Formula  Symmetry  System  Theory  Remark  Result
amorphous ZnSnO3  -  O vacancy  HSE06 hybrid DFT  this method missed its lab check; a learned potential made the glass; only 3 of 6 sites gave a value; often inside a band  site-to-site standard deviation of the vertical transition level (+1 → 0) relative to the valence band maximum 0.17 eV
orthorhombic CsRbLi2Br4  #44  +3.6% shear strain between [100] and [010]  DFT (PBEsol)  -  electron effective mass m* 0.37 mₑ
Sb2O3  Pccn  Eu on Sb's site  r2SCAN with HSE06 band edges  further charges may be stable  zero-phonon line for electron capture in charge state 0 1.67 eV; dFC (electron capture, initial charge state 0) 0.57 eV; average phonon energy for electron capture in charge state 0 52 meV; lower bound on the HR factor for electron capture at charge 0 11.0; classical ΔEb for nonradiative electron capture at charge 0 0.53 eV; PL band maximum ħω_max for radiative capture of a CBM electron in charge state 0 1.10 eV
orthorhombic Ca2CdSb2  #36  (010) surface, 8.6 Å film  PBEsol+D3(BJ)  doubtful: it includes the strain energy of another functional's geometry  surface energy σ 0.85 J m⁻²
orthorhombic Mo3VSe8  #25  neutral Mo vacancy (Vac_{Mo}) (site 3 of 3), 24-atom cell, from the pure elements  rMS-RPBEl  doubtful: it includes the strain energy of another functional's geometry  E_form 5.33 eV
monoclinic calcium bromide iodide  #11  -  r2SCAN+rVV10  -  in-plane electron effective mass 0.71 mₑ; DOS effective mass md* of the conduction band 1.5 mₑ; NC (300 K) 4.5e+19 cm⁻³; energy separation between the two lowest conduction bands 0.00 eV; effective mass of a hole (m*h) 1.2 mₑ; in-plane effective mass of holes 2.3 mₑ
LiB  P63/mmc  -  r2SCAN meta-GGA  -  reflectance dip wavelength 480 nm; dip reflectance 35 %
ximengite (bismuth(III) phosphate)  -  conduction-band electrons  r2SCAN with spin–orbit coupling  -  Seebeck coefficient S at T = 300 K and doping concentration 1e+18 cm⁻³ -644 μV/K; Seebeck coefficient S at T = 300 K and doping concentration 1e+19 cm⁻³ -446 μV/K; Seebeck coefficient S at T = 300 K and doping concentration 1e+20 cm⁻³ -250 μV/K; Seebeck coefficient S at T = 300 K and doping concentration 1e+21 cm⁻³ -72 μV/K
BaZn(BO3)F  P-6  -  r2SCAN meta-GGA  -  effective mass of holes in the a–b plane 2.0 mₑ; hole effective mass along c 7.8 mₑ
HfS3  P21/m  (10-1) surface, ending in half a plane of S over Hf, half a plane of S and S, from the bulk band edges  r2SCAN+rVV10  -  surface electron affinity 4.51 eV
triclinic BaGa2SiS6  #1  -  r2SCAN+rVV10  -  largest longitudinal-mode acousto-optic figure of merit 22.08 10⁻¹⁵ s³/kg; Brillouin figure (n⁷p²/ρv)_max 831.1 10⁻⁹ m² s/kg; mean refractive index change per unit pressure 22.68 10⁻³ per GPa; maximum stress-optic constant C 22.4 per TPa
CsZnTiOF5  Imma  -  r2SCAN meta-GGA  -  Vzz(Cs) 2.44 ×10²¹ V/m²; EFG asymmetry (Cs) 0.04; Cs NQCC (absolute value) 0.203 MHz; highest zero-field quadrupole resonance frequency of the Cs nuclei 0.043 MHz; Vzz(Zn) -3.78 ×10²¹ V/m²; EFG asymmetry (Zn) 0.46
SrAl4O7  C2/c  F on O's site, site 4e at 0 0.47 0.25  r2SCAN with HSE06 band edges  further charges may be stable  (1+/1−) thermodynamic transition level above the valence band edge 5.10 eV; (1+/1−) thermodynamic transition level below the conduction band edge 0.45 eV
trigonal AlSiO3  #162  -  Boltzmann equation in the hybrid HSE06  -  κL,max/κL,min at 300 K (HSE06, BTE) 2.16; lattice contribution to the thermal conductivity at 300 K, minimized over direction (Boltzmann equation, HSE06 hybrid functional) 43.91 W/(m·K); average frequency-normalised phonon broadening at 300 K at the HSE06 level 0.5 %; orientationally averaged κph at T = 300 K from the BTE with HSE06 force constants 77.88 W/(m·K)
rhombohedral La8SbP3Te4  #166  neutral La vacancy (VLa) (next to 2 P, 1 Sb and 3 Te), 32-atom cell, from the pure elements  r2SCAN meta-GGA  -  E_form 3.31 eV
tetragonal EuNi9In2  #127  -  r2SCAN meta-GGA  metallic, and in good metals electrons carry most of the heat  bulk modulus divided by modulus of rigidity 2.07; vl 5.06 km s⁻¹; transverse speed of sound 2.74 km s⁻¹; average acoustic velocity 3.06 km s⁻¹; θD 381 K; κph,min 1.0 W/(m·K)
hexagonal Hf4InC2As  #187  -  r2SCAN meta-GGA  -  heat of formation -1.00 eV per atom
rhombohedral Sn3(PO4)F3  #146  hole transport  HSE06 with spin–orbit coupling  -  Seebeck coefficient S at T = 900 K and doping concentration 1e+18 cm⁻³ 832 μV/K; Seebeck coefficient S at T = 900 K and doping concentration 1e+19 cm⁻³ 634 μV/K; Seebeck coefficient S at T = 900 K and doping concentration 1e+20 cm⁻³ 435 μV/K; Seebeck coefficient S at T = 900 K and doping concentration 1e+21 cm⁻³ 235 μV/K
monoclinic (H3O)CF3SO3  #14  -  r2SCAN+rVV10  -  DOS effective mass md* of the conduction band 1.4 mₑ; NC (300 K) 4e+19 cm⁻³; energy separation between the two lowest conduction bands 0.48 eV; effective mass of a hole (m*h) 11 mₑ; mdh* 14 mₑ; effective valence band density of states (300 K) 1.3e+21 cm⁻³
rhombohedral Sr3Y4O9  #146  -  SevenNet-0 (machine-learned potential)  -  lowest zone-centre optic mode frequency (negative when imaginary) 69.80 cm^-1
monoclinic Ba2RuF8  #12  (110) surface, top layer F, then Ba, from the bulk band edges  r2SCAN meta-GGA  -  surface ionisation energy 5.29 eV
orthorhombic BaAgCuS2  #67  -  r2SCAN with spin–orbit coupling  -  hole-band spin splitting 0.00 meV; valence-band spin-splitting coefficient α 0.00 eV Å; spin splitting of the conduction band 0.00 meV; coefficient α of the linear-in-k spin splitting in the conduction band 0.00 eV Å
trigonal Cu4In3GaO8  #164  -  BLYP  -  calculated band gap Eg 0.55 eV
monoclinic cesium tetrafluoroarsenite  #4  -  r2SCAN meta-GGA  -  Cs 5p PDOS per atom integrated over occupied states 6.0; occupied Cs 5p band centre relative to the VBM -5.33 eV; As 4s PDOS per atom integrated over occupied states 1.5; occupied As 4s band centre relative to the VBM -6.32 eV; As 4p PDOS per atom integrated over occupied states 1.4; occupied As 4p band centre relative to the VBM -3.87 eV
tetragonal Co2ZrGe2  #139  -  r2SCAN meta-GGA  -  unit cell dimension a 3.794 Å; unit cell dimension c 9.983 Å; ρ 8.191 g/cc; avg. NN distance rNN 2.418 Å; average distance d_avg from Zr to the 16 nearest atoms 3.041 Å
monoclinic In2CrF4  #10  -  r2SCAN+U+rVV10  has imaginary modes  largest imaginary phonon frequency -289 cm^-1
rhombohedral Cu3NbTe3Se  #160  -  r2SCAN+rVV10  -  shear elastic modulus 25.6 GPa; modulus of elasticity 63.1 GPa; Poisson coefficient 0.23; ρ 6.23 g/cc; bulk modulus B 39.0 GPa; A^U 0.05
tetragonal SrHg2CdF8  #119  -  r2SCAN meta-GGA  -  Vzz(Sr) -0.66 ×10²¹ V/m²; EFG asymmetry (Sr) 0.00; Sr NQCC (absolute value) 4.87 MHz; highest zero-field quadrupole resonance frequency of the Sr nuclei 0.812 MHz; Vzz(Cd) 0.59 ×10²¹ V/m²; EFG asymmetry (Cd) 0.00
RbLaSi(CN2)4  I-4  -  r2SCAN meta-GGA  elastically unstable  elastic modulus c11 29.5 GPa; elastic modulus c12 22.4 GPa; elastic modulus c13 1.9 GPa; elastic modulus c33 69.4 GPa; elastic modulus c44 12.8 GPa; elastic modulus c66 42.1 GPa
Ca2AuZn4Si3  P-4m2  neutral Ca vacancy, Ca-rich  r2SCAN meta-GGA  -  defect formation energy (no ionic relaxation) 3.27 eV
pyrochlore dysprosium stannate  -  (110) surface, top layer a half-occupied layer of O, then a half-occupied layer of DySn, a half-occupied layer of O and DySnO3, from the bulk band edges  r2SCAN meta-GGA  4f levels left out  surface electron affinity 2.86 eV
monoclinic Sr2InSi  #5  -  r2SCAN meta-GGA  -  density of electronic states g(E) within roughly 0.4 eV on either side of the Fermi level 0.372 states/eV per atom